First-principles data

1. CoBiAs in P21/c: DFT (r2SCAN) As 4s electron count per atom (filled states) 1.7, As 4s-band center vs. EF (occupied states) -11.25 eV, As 4p electron count per atom (filled states) 3.5, As 4p-band center vs. EF (occupied states) -3.63 eV
2. In2IrRh in Fm-3m: DFT (r2SCAN) unscreened Drude plasma energy 4.92 eV, lowest plasmon excitation energy 12.82 eV, solar-weighted absorptance of an optically thick sample 46 %, T_vis of a 10 nm film 30 %, average interband dielectric loss factor ε″ over the 800–2500 nm band 22
3. rhombohedral tetraaluminium tricarbide in R-3m: a fit to the RPA's screening (on r²SCAN's bands) screening wavenumber 1.33 Å⁻¹
4. CuPt-ordered In2AsP in R3m, at 600 K: r²SCAN+rVV10 κL along a 12 W m-1 K-1, lattice thermal conductivity along the b axis 12 W m-1 K-1, lattice thermal conductivity along [001] 12 W m-1 K-1
5. Rh2GeAs in Pmc2_1: DFT (r2SCAN) g(EF) 0.16 per eV per atom
6. Cs2SnN6H12 in P-3, Ba replacing Cs (Ba_Cs), in equilibrium with the host's decomposition products: r²SCAN+rVV10 with HSE06 band edges defect formation energy ΔHD,q (q = +1, EF = EV) -2.32 eV, defect formation energy ΔHD,q (q = -1, EF = EV) 5.22 eV
7. y-YPS, valence-band holes: HSE06 with spin–orbit coupling (remark: The holes are so heavy that they may hop rather than move in bands, which the calculation assumes) Seebeck coefficient at 300 K and a carrier concentration of 1e+18 cm⁻³ 721 μV K⁻¹, Seebeck coefficient at 300 K and a carrier concentration of 1e+19 cm⁻³ 522 μV K⁻¹, Seebeck coefficient at 300 K and a carrier concentration of 1e+20 cm⁻³ 326 μV K⁻¹, Seebeck coefficient at 300 K and a carrier concentration of 1e+21 cm⁻³ 140 μV K⁻¹
8. gallium monophosphide, O-Te pair (O_P–Te_P): hybrid DFT (HSE06) (remark: shallow levels aren't counted) upper limit of the stable charge-state range 2 e
9. Cu6GeNbS8 in P6_3mc, 600 K: DFT (r2SCAN) (remark: metallic, and in good metals electrons carry most of the heat; the lattice part leaves out scattering by electrons, so may be too high) κL along a 2.4 W m-1 K-1, lattice thermal conductivity along the b axis 2.4 W m-1 K-1, lattice thermal conductivity along [001] 1.8 W m-1 K-1
10. Fe8Nb3Hf in P3m1: DFT (r2SCAN) maximum local magnetic moment 2.65 μ_B, μ0M 1.17 T, magnitude of the spin polarisation P at the Fermi energy 39 %, ferromagnetic stabilization energy relative to the lowest competing magnetic order 13 meV per magnetic atom
11. amorphous B0.6Ba0.4O1.3 on GaN: r²SCAN with hybrid band edges (remark: a learned potential made the glass; this method failed a lab check: barrier for electrons) conduction band offset (insulator minus the semiconductor) 2.476 eV
12. B2 RuAl in Pm-3m, dilute Rh solute: DFT (r2SCAN) (remark: it replaces Ru; with a chemical potential of -0.44 eV for the replaced atom) heat of solution with respect to the pure elemental solute -1.52 eV
13. Bi4SiSe7 in P-3m1, interstitial Cu: the study of a defect (r²SCAN+rVV10, against HSE06's band edges) defect formation energy at mid-gap under the most favorable growth conditions -0.28 eV, energy to form the interstitial from its elemental reservoir at a mid-gap Fermi level -0.34 eV
14. AgCs3 in P6_3/mcm: DFT (r2SCAN) magnetic moment 0.00 Bohr magnetons per atom
15. Ga2FeSe4 in P-42m: DFT (r2SCAN) electron DOS effective mass 0.41 m_0, conduction band effective density of states Nc at 300 K 6.6e+18 cm⁻³, energy offset of the next same-spin conduction band 0.47 eV, hole mass 2.4 m_0, DOS effective mass m*_DOS (holes) 2.1 m_0, Nv at 300 K 7.9e+19 cm⁻³
16. Ir4MoTi5 in P4/mmm: DFT (r2SCAN) DOS at EF with SOC 0.84 per eV per atom
17. Zr2Sn3S5Se5 in P3m1, neutral Zr vacancy (next to 3 S and 3 Se), 45-atom cell: r²SCAN+D3(BJ) average nearest-neighbor outward relaxation at the defect site -0.230 angstrom, largest atomic shift in the host crystal 0.999 angstrom
18. silver(I) triflate in R-3, valence-band holes: r²SCAN with spin–orbit coupling Seebeck coefficient at 600 K and a carrier concentration of 1e+18 cm⁻³ 740 μV K⁻¹, Seebeck coefficient at 600 K and a carrier concentration of 1e+19 cm⁻³ 542 μV K⁻¹, Seebeck coefficient at 600 K and a carrier concentration of 1e+20 cm⁻³ 343 μV K⁻¹, Seebeck coefficient at 600 K and a carrier concentration of 1e+21 cm⁻³ 143 μV K⁻¹
19. CrMo3 in Fm-3m: DFT (r2SCAN) real part of the dielectric function at 633 nm 3.6, imaginary part of the dielectric function at 633 nm 33
20. GaCuNi2 in P4/mmm: DFT (r2SCAN) bulk modulus K 189 GPa
21. HfO2 in Pca21, Al on Hf's site next to Ta on Hf's site: hybrid DFT (HSE06) (remark: some electrons of Al_Hf–Ta_Hf(-8) may be the host's own; Al_Hf–Ta_Hf(-8) may not be converged; some electrons of Ta_Hf(-5) may be the host's own; Ta_Hf(-5) may not be converged) association energy for Fermi level at the conduction band minimum (energy cost of separating the pair) -0.05 eV
22. Co4YbBaO7 in Cc: hybrid DFT (HSE06) largest magnitude of the magnetisation integrated over one Co-centred atomic sphere 2.85 μ_B, largest magnitude of the magnetisation integrated over one Yb-centred atomic sphere 0.99 μ_B, largest magnitude of the magnetisation integrated over one O-centred atomic sphere 0.22 μ_B
23. Mg8Y3Ca in P3m1: DFT (r2SCAN) (remark: metallic, and in good metals electrons carry most of the heat) Pugh's ductility index (B/G) 1.53, longitudinal wave speed cL 5.43 km/s, transverse sound velocity 3.21 km/s, average speed of sound 3.55 km/s, Debye temperature θD 355 K, theoretical minimum κL 0.74 W m-1 K-1
24. Sc2MgPd4In in P4/mmm: DFT (r2SCAN) spectral reflectance R(λ) at 450 nm 35 %, spectral reflectance R(λ) at 550 nm 42 %, spectral reflectance R(λ) at 633 nm 43 %, spectral reflectance R(λ) at 650 nm 47 %
25. InRu6Zr5 in Immm: DFT (r2SCAN) reflectance dip wavelength 520 nm, R_min at the reflectivity dip 49 %
26. Be2GeSiAs4 in I-4, holes: HSE06 with spin–orbit coupling Seebeck coefficient at 600 K and a carrier concentration of 1e+18 cm⁻³ 550 μV K⁻¹, Seebeck coefficient at 600 K and a carrier concentration of 1e+19 cm⁻³ 355 μV K⁻¹, Seebeck coefficient at 600 K and a carrier concentration of 1e+20 cm⁻³ 180 μV K⁻¹, Seebeck coefficient at 600 K and a carrier concentration of 1e+21 cm⁻³ 68 μV K⁻¹
27. SnZrTe4 in P2/m, two-dimensional structure, 1-layer-thick film: rVV10 cleaving energy 0.40 J m-2
28. WCaB4 in Pbam: DFT (r2SCAN) EFG Vzz (Ca) 1.55 ×10²¹ V/m², ηQ(Ca) 0.72, magnitude of the Ca quadrupole coupling constant 1.53 MHz, highest NQR transition frequency for Ca 0.310 MHz, EFG Vzz (W) 24.1 ×10²¹ V/m², ηQ(W) 0.86
29. WSn3O6 in C2/c: r²SCAN+rVV10 and r²SCAN Fröhlich α (electrons) 2.92, electron polaron binding energy 136 meV, average ħω_LO 45 meV
30. InTlPt4Hf4Sb2 in I-4: PET-OMat-S (machine-learned potential) enthalpy of formation -0.83 eV per atom
31. Ag6TaVS8 in P-4m2: HSE06 with spin–orbit coupling 900 K conductivity-to-relaxation-time ratio (undoped) 0.00016 ×10¹⁸ per Ω m s
32. AlTa3(PO4)6 in R3, electrons: HSE06 with spin–orbit coupling (remark: The electrons are so heavy that they may hop rather than move in bands, which the calculation assumes) Seebeck coefficient at 300 K and a carrier concentration of 1e+18 cm⁻³ -696 μV K⁻¹, Seebeck coefficient at 300 K and a carrier concentration of 1e+19 cm⁻³ -498 μV K⁻¹, Seebeck coefficient at 300 K and a carrier concentration of 1e+20 cm⁻³ -301 μV K⁻¹, Seebeck coefficient at 300 K and a carrier concentration of 1e+21 cm⁻³ -112 μV K⁻¹